Simulation summary

[r²SCAN] hexagonal Fe9P (P63/mmc): bulk elastic modulus = 163 GPa
[r²SCAN] orthorhombic In3Nb13 (Amm2): bulk elastic modulus = 157 GPa